## tin disulfide [I-42d]
DFT (LDA) results
unit cell volume: 300.4 Å³
number of atoms in the cell: 12

## CsCl-type ScCu
r2SCAN+D3 results
unit cell volume (2 atoms): 33.12 Å³

## Li2Ca6Tl [Fmmm]
DFT (r2SCAN) results
unit cell volume (36 atoms): 1233 Å³

## La4InSbS9 [P4_12_12]
DFT (PBE) results
unit cell volume: 3070 Å³
number of atoms in the cell: 120

## strontium selenate [I4_1/a]
DFT (LDA) results
unit cell volume: 317.7 Å³
number of formula units Z: 4

## epsilon-indium(III) sulfide
r2SCAN+rVV10 results
unit cell volume (hexagonal axes): 661.7 Å³
number of formula units Z: 6

## Li2Zn2AsP [P-4m2]
PET-OMAD-S (machine-learned potential) results
unit cell volume: 96.29 Å³
number of atoms in the cell: 6

## Na2Ti3Te2 [I4/mmm]
r2SCAN+rVV10 results
unit cell volume: 331.0 Å³
number of atoms in the cell: 14
volume per atom: 23.64 Å³

## YbPtIn [P-62m]
DFT (r2SCAN) results
unit cell volume: 194.5 Å³
number of atoms in the cell: 9

## TlCu2SbSe4 [P3_121]
r2SCAN+rVV10 results
unit cell volume (24 atoms): 612.7 Å³
volume per atom: 25.53 Å³

## TaNb2VN4 [Pmm2]
r2SCAN+rVV10 results
unit cell volume (Z = 1): 83.16 Å³

## gamma-InSe [R3m]
r2SCAN+D3(BJ) results
unit cell volume (hexagonal axes, Z = 6): 354.8 Å³
volume per atom: 29.57 Å³

## Ba2CaZn3O3S3 [R3]
MS1 results
unit cell volume (hexagonal axes, 36 atoms): 725.8 Å³

## Cs2HfF4Cl2 [C2/m]
PET-MAD-S 1.6 (machine-learned potential) results
unit cell volume: 445.9 Å³
number of atoms in the cell: 18

## Hf2CoCuGe2 [P3m1]
DFT (r2SCAN) results
unit cell volume (6 atoms): 93.90 Å³

## Cu6Sn [R-3m]
SG4 results
unit cell volume (hexagonal axes): 269.9 Å³
number of atoms in the cell: 21

## Ga4NP2As [R3m]
r2SCAN0 results
unit cell volume (hexagonal axes, 24 atoms): 438.5 Å³

## Pt3NiGe2Si2 [Pm]
DFT (PBE) results
unit cell volume (8 atoms): 123.0 Å³

## antimony sulfobromide [Pnma]
PET-MAD-S 1.6+D3(BJ) (machine-learned potential) results
unit cell volume (12 atoms): 322.8 Å³

## strontium aluminum niobate [Fm-3m]
PET-OMAD-S (machine-learned potential) results
unit cell volume: 468.7 Å³
number of atoms in the cell: 40
volume per atom: 11.72 Å³

## Ca2Zr3O8 [C2/m]
DFT (PBEsol) results
unit cell volume (26 atoms): 366.1 Å³

## LiLu4InS8 [F-43m]
PET-OMat-S (machine-learned potential) results
unit cell volume (Z = 4): 1344 Å³

## praseodymium disilicide [I4_1/amd]
DFT (r2SCAN) results
unit cell volume (12 atoms): 254.0 Å³

## BaSr2HfTi2O9 [P-3m1]
SevenNet-l3i5 (machine-learned potential) results
unit cell volume: 197.4 Å³
number of formula units Z: 1
volume per atom: 13.16 Å³